MgNi₃F₈ (space group R-3m, #166); rev-vdW-DF2; volume of the unit cell (hexagonal axes, 36 atoms): 416.6 Å³
HgBe₂P₂ (space group P-3m1, #164); PET-MAD-S 1.6 (machine-learned potential); unit-cell volume: 78.18 Å³; number of formula units Z: 1
ordered Ba₀.₇₅Ca₀.₂₅Se (space group Cmmm, #65); PET-OMAD-S (machine-learned potential); cell volume (16 atoms): 525.3 Å³
TaVAl₆ (space group Cmmm, #65); DFT-r2SCAN; unit cell volume (48 atoms): 722.6 Å³
CdSnO₂ (space group P4mm, #99); PBEsol+D3(BJ); conventional cell volume (4 atoms): 62.89 Å³; volume per atom: 15.72 Å³
CeTl (space group Cmcm, #63); DFT-r2SCAN; volume of the unit cell (8 atoms): 257.4 Å³
Sn₃ZnS₄ (space group P3m1, #156); DFT (LDA); conventional cell volume: 213.7 Å³; number of formula units Z: 1; volume per atom: 26.71 Å³
Mg₃ZnSe₂Te₂ (space group Pmm2, #25); DFT-PBEsol; volume of the conventional unit cell: 227.3 Å³; number of formula units Z: 1; volume per atom: 28.41 Å³